La-Mg-Sn compound LaMg$_2$Sn$_2$ [P4/mmm] by r²SCAN -> energy above the convex hull 55 meV/atom, E$_{coh}$ 3.30 eV per atom, D(E$_F$) 0.38 per eV per atom, bare Sommerfeld coefficient 4.55 mJ/(mol K²), calculated density 5.26 g/cm3, formation enthalpy with spin-orbit coupling -0.526 eV per atom
Mg$_3$Rh$_5$Si$_6$ (magnesium rhodium silicide) [Pmmn] by r²SCAN -> energy above the convex hull 92 meV/atom, E$_{coh}$ 4.94 eV per atom, D(E$_F$) 0.23 per eV per atom, bare Sommerfeld coefficient 7.6 mJ/(mol K²), calculated density 6.01 g/cm3
Cu$_3$Se$_2$Cl$_2$ [P2/m] by r²SCAN -> energy above the convex hull 29 meV/atom, E$_{coh}$ 3.17 eV per atom, D(E$_F$) 0.38 per eV per atom, bare Sommerfeld coefficient 6.37 mJ/(mol K²), calculated density 4.97 g/cm3
La6Si2SbTe3 [C2/m] by r²SCAN+rVV10 -> energy above the convex hull 9 meV/atom, E$_{coh}$ 5.27 eV per atom, D(E$_F$) 0.24 per eV per atom, bare Sommerfeld coefficient 6.7 mJ/(mol K²), calculated density 5.83 g/cm3, formation enthalpy with spin-orbit coupling -1.497 eV per atom
CuTi$_3$S$_6$ (copper titanium sulfide) [R$\bar{3}$] by r²SCAN -> energy above the convex hull 32 meV/atom, E$_{coh}$ 4.94 eV per atom, D(E$_F$) 0.39 per eV per atom, bare Sommerfeld coefficient 9.2 mJ/(mol K²), calculated density 3.75 g/cm3
Ti$_2$Mn$_2$Ir$_2$ZnAl [P$\bar{4}$m2] by r²SCAN -> energy above the convex hull 27 meV/atom, E$_{coh}$ 5.02 eV per atom, D(E$_F$) 0.68 per eV per atom, bare Sommerfeld coefficient 12.80 mJ/(mol K²), calculated density 9.88 g/cm3, formation enthalpy with spin-orbit coupling -0.622 eV per atom
Ce-Pt-Sn compound CePtSn [P$\bar{6}$2m] by r²SCAN -> energy above the convex hull 0.0 meV/atom, E$_{coh}$ 5.42 eV per atom, D(E$_F$) 0.32 per eV per atom, bare Sommerfeld coefficient 2.25 mJ/(mol K²), calculated density 10.81 g/cm3, formation enthalpy with spin-orbit coupling -1.098 eV per atom
Zr-Pd compound Zr$_3$Pd$_2$ [P4/mbm] by r²SCAN -> energy above the convex hull 55 meV/atom, E$_{coh}$ 5.57 eV per atom, D(E$_F$) 0.89 per eV per atom, bare Sommerfeld coefficient 10.45 mJ/(mol K²), calculated density 8.16 g/cm3
Ti-Pt-Be compound Ti$_3$PtBe$_8$ [R3m] by r²SCAN -> energy above the convex hull 0.0 meV/atom, E$_{coh}$ 4.59 eV per atom, D(E$_F$) 0.31 per eV per atom, bare Sommerfeld coefficient 8.6 mJ/(mol K²), calculated density 5.37 g/cm3, formation enthalpy with spin-orbit coupling -0.409 eV per atom
La-Sc-Au compound LaScAu$_4$ [P4/mmm] by r²SCAN -> energy above the convex hull 87 meV/atom, E$_{coh}$ 4.40 eV per atom, D(E$_F$) 0.45 per eV per atom, bare Sommerfeld coefficient 6.42 mJ/(mol K²), calculated density 12.82 g/cm3, formation enthalpy with spin-orbit coupling -0.799 eV per atom
CaYMn$_2$O$_6$ (calcium yttrium manganese oxide) [Pmn2$_1$] by r²SCAN+U -> energy above the convex hull 0.0 meV/atom, D(E$_F$) 0.15 per eV per atom, bare Sommerfeld coefficient 3.4 mJ/(mol K²), calculated density 5.15 g/cm3
Bi$_3$ScO$_7$ (bismuth scandium oxide) [C222$_1$] by r²SCAN -> energy above the convex hull 91 meV/atom, E$_{coh}$ 4.48 eV per atom, D(E$_F$) 0.07 per eV per atom, bare Sommerfeld coefficient 1.8 mJ/(mol K²), calculated density 8.35 g/cm3, formation enthalpy with spin-orbit coupling -1.552 eV per atom
ordered ScPd$_2$Ga$_{0.5}$Al$_{0.5}$ [P$\bar{3}$m1] by r²SCAN -> energy above the convex hull 31 meV/atom, E$_{coh}$ 4.75 eV per atom, D(E$_F$) 0.65 per eV per atom, bare Sommerfeld coefficient 6.12 mJ/(mol K²), calculated density 7.49 g/cm3
Sc-Cu-Ga compound Sc$_4$Cu$_3$Ga$_{16}$ [P4/mmm] by r²SCAN -> energy above the convex hull 47 meV/atom, E$_{coh}$ 3.53 eV per atom, D(E$_F$) 0.37 per eV per atom, bare Sommerfeld coefficient 20.0 mJ/(mol K²), calculated density 6.44 g/cm3
MgPd$_6$As$_2$ (magnesium palladium arsenide) [C2/m] by r²SCAN -> energy above the convex hull 57 meV/atom, E$_{coh}$ 3.99 eV per atom, D(E$_F$) 0.34 per eV per atom, bare Sommerfeld coefficient 7.20 mJ/(mol K²), calculated density 9.70 g/cm3
Ag5Al [Cm] by r²SCAN -> energy above the convex hull 29 meV/atom, E$_{coh}$ 3.01 eV per atom, D(E$_F$) 0.26 per eV per atom, bare Sommerfeld coefficient 3.60 mJ/(mol K²), calculated density 9.28 g/cm3
Ca$_2$RhPdN (calcium rhodium palladium nitride) [P4/mmm] by r²SCAN -> energy above the convex hull 54 meV/atom, E$_{coh}$ 4.38 eV per atom, D(E$_F$) 0.41 per eV per atom, bare Sommerfeld coefficient 4.85 mJ/(mol K²), calculated density 5.46 g/cm3
NiGe3P4 [I-42m] by r²SCAN -> energy above the convex hull 7 meV/atom, E$_{coh}$ 3.90 eV per atom, D(E$_F$) 0.01 per eV per atom, bare Sommerfeld coefficient 0.16 mJ/(mol K²), calculated density 4.42 g/cm3
Y-Ag-Al compound YAgAl$_3$ [I$\bar{4}$m2] by r²SCAN -> energy above the convex hull 28 meV/atom, E$_{coh}$ 3.93 eV per atom, D(E$_F$) 0.22 per eV per atom, bare Sommerfeld coefficient 2.55 mJ/(mol K²), calculated density 4.71 g/cm3
Hf$_{10}$AgSb$_5$ (hafnium silver antimonide) [I422] by r²SCAN -> energy above the convex hull 0.0 meV/atom, E$_{coh}$ 5.45 eV per atom, D(E$_F$) 0.50 per eV per atom, bare Sommerfeld coefficient 18.7 mJ/(mol K²), calculated density 12.24 g/cm3, formation enthalpy with spin-orbit coupling -0.496 eV per atom
half-Heusler MgAgSb by r²SCAN+rVV10 -> energy above the convex hull 20 meV/atom, E$_{coh}$ 2.85 eV per atom, D(E$_F$) 0.12 per eV per atom, bare Sommerfeld coefficient 0.87 mJ/(mol K²), calculated density 6.19 g/cm3, formation enthalpy with spin-orbit coupling -0.254 eV per atom
Mn4NiPt5 [Pmmm] by r²SCAN -> energy above the convex hull 13 meV/atom, E$_{coh}$ 5.23 eV per atom, D(E$_F$) 0.47 per eV per atom, bare Sommerfeld coefficient 11.1 mJ/(mol K²), calculated density 14.49 g/cm3, formation enthalpy with spin-orbit coupling -0.609 eV per atom
Sr-Au-Ga compound SrAu$_3$Ga$_2$ [C2/m] by r²SCAN -> energy above the convex hull 27 meV/atom, E$_{coh}$ 3.51 eV per atom, D(E$_F$) 0.35 per eV per atom, bare Sommerfeld coefficient 4.92 mJ/(mol K²), calculated density 10.91 g/cm3, formation enthalpy with spin-orbit coupling -0.560 eV per atom
BaGa$_2$Ge$_2$ (barium gallium germanide) [P$\bar{3}$m1] by r²SCAN -> energy above the convex hull 93 meV/atom, E$_{coh}$ 3.49 eV per atom, D(E$_F$) 0.15 per eV per atom, bare Sommerfeld coefficient 1.75 mJ/(mol K²), calculated density 5.64 g/cm3